Computed values

Formula; Space group; Functional; Remark; Result
CsMoAsO6; Ima2; r²SCAN; -; net moment 0.00 μB/formula unit
tetragonal Ba2IrCuO6; #87; PBEsol; doubtful; magnetic moment 0.00 μB/formula unit
Fe3PtPdNi; Pm; BLYP; another spin order may be lower; net moment per formula unit 9.54 μB
irarsite (IrAsS); #198; r²SCAN+rVV10; -; total magnetic moment 0.00 μB per formula unit
Sr2GdIrO6; C2/m; r²SCAN; -; total magnetic moment 5.0 μB/formula unit
trigonal Ti6TaV7S26; #147; r²SCAN; -; net moment m per formula unit 0.00 μ_B
Ba3Fe2O6; Imm2; r²SCAN+U; -; magnetic moment per formula unit 0.00 μB
Li4Mn3O7; P-1; r²SCAN+U; the magnetic order is undecided; net moment 3.00 μB/formula unit
rhombohedral Mg2Cr4SeS7; #160; r²SCAN; -; total spin moment 12.00 μB/formula unit
monoclinic LaWN3; #15; HSE06; -; net magnetic moment 0.00 μB per formula unit
tetragonal LiIr2Sb; #139; r²SCAN; -; net moment m per formula unit 0.00 μ_B
rhombohedral LiMn2VO6; #146; r²SCAN+rVV10; the magnetic order is undecided; total spin moment 2.0 μB/formula unit